| crystal | symmetry | theory | result |
|---|---|---|---|
| C5Si | #156 | SevenNet-l3i5 (machine-learned potential) | volume of the conventional unit cell 42.24 Å³; number of formula units Z 1 |
| PdAuAgIn | #216 | DFT-r2SCAN | volume of the conventional unit cell 279.9 Å³; number of atoms in the cell 16 |
| Hf2CN | #123 | DFT-PBE | volume of the conventional unit cell 48.67 Å³; number of formula units Z 1 |
| HfPd6Ge6 | #191 | PET-OMat-S (machine-learned potential) | volume of the conventional unit cell 217.9 Å³; number of formula units Z 1 |
| Pt3Te2 | #155 | DFT-PBEsol | volume of the conventional unit cell (hexagonal axes) 311.8 Å³; number of formula units Z 3 |
| CuFeSb | P4/nmm | r²SCAN+rVV10 | volume of the conventional unit cell (6 atoms) 94.29 Å³ |
| Pd (palladium) | #225 | DFT (LDA) | volume of the conventional unit cell (4 atoms) 56.60 Å³ |
| ReNF | Pnma | DFT-r2SCAN | volume of the conventional unit cell 146.2 Å³; number of atoms in the cell 12; volume per atom 12.18 Å³ |